tetragonal Ge$_2$HfZrO$_6$ in No. 123; DFT-PBE; cell volume V: 139.2 Å³; number of formula units Z: 1; volume per atom: 13.92 Å³
monoclinic SrMgTiO$_4$ (strontium magnesium titanium oxide) in No. 13; DFT-r2SCAN; cell volume V: 183.3 Å³; number of atoms in the cell: 14
1T-tantalum disulphide; DFT (LDA); cell volume V: 53.28 Å³; number of formula units Z: 1
tetragonal intermetallic V$_5$CuCo$_4$ in No. 123; PET-OMat-S (machine-learned potential); cell volume V: 118.9 Å³; number of atoms in the cell: 10
L12 tantalum trialuminide; HSE12; cell volume V (Z = 1): 62.57 Å³
monoclinic ordered GaAs$_{0.8}$Sb$_{0.2}$ in No. 8; DFT-PBEsol; cell volume V (20 atoms): 481.4 Å³
tetragonal nickelous bromide in No. 136; vdW-DF-C09 (remark: doubtful); cell volume V: 122.6 Å³; number of atoms in the cell: 6
FePd in Pm-3m; rev-vdW-DF2 (remark: not the ground state); cell volume V (2 atoms): 27.60 Å³
iron orthovanadate-IV; DFT-HSE06; cell volume V (12 atoms): 117.8 Å³
rhombohedral Cs$_3$Np$_3$ZrSe$_8$ (cesium neptunium zirconium selenide) in No. 166; r2SCAN+rVV10; cell volume V (hexagonal axes): 1557 Å³; number of formula units Z: 3; volume per atom: 34.60 Å³
trigonal FrKNaSb (francium potassium sodium antimonide) in No. 164; DFT-PBEsol; cell volume V (Z = 2): 333.5 Å³
KNaCdS2 in P2/c; DFT-r2SCAN; cell volume V (10 atoms): 328.0 Å³
tetragonal Ba$_2$PbHf$_2$O$_7$ (barium lead hafnium oxide) in No. 129; DFT-r2SCAN; cell volume V: 371.5 Å³; number of formula units Z: 2
CsNb3O8 in P21/m; DFT-HSE06; cell volume V (24 atoms): 420.7 Å³; volume per atom: 17.53 Å³
monoclinic LiMgCdAlO$_4$ in No. 7; DFT-r2SCAN; cell volume V: 189.4 Å³; number of atoms in the cell: 16
orthorhombic intermetallic Pt$_5$Ru$_2$Al$_7$ in No. 65; DFT-r2SCAN; cell volume V: 390.1 Å³; number of atoms in the cell: 28; volume per atom: 13.93 Å³
monoclinic intermetallic Rh$_3$AgCu$_4$ in No. 8; SevenNet-0 (machine-learned potential); cell volume V: 218.5 Å³; number of atoms in the cell: 16; volume per atom: 13.66 Å³
L12 Pt$_3$Lu in No. 221; DFT-PBE; cell volume V: 68.23 Å³; number of atoms in the cell: 4; volume per atom: 17.06 Å³
γ′-trinickel aluminide in No. 221; OFR2; cell volume V: 43.51 Å³; number of atoms in the cell: 4; volume per atom: 10.88 Å³
monoclinic CsPuVSe$_4$ (cesium plutonium vanadium selenide) in No. 11; r2SCAN+rVV10; cell volume V (Z = 2): 426.0 Å³
cubic Ca$_{48}$Ge$_7$BO$_{64}$ in No. 225; DFT-r2SCAN; cell volume V: 6614 Å³; number of formula units Z: 4; volume per atom: 13.78 Å³
LiCoHfO4 in Imma; PBE+U; cell volume V (Z = 4): 306.9 Å³
trigonal IrTeBr in No. 164; r2SCAN+rVV10; cell volume V (6 atoms): 150.6 Å³
A15 Mo3Pt in Pm-3n; EAM (force field); cell volume V: 128.3 Å³; number of formula units Z: 2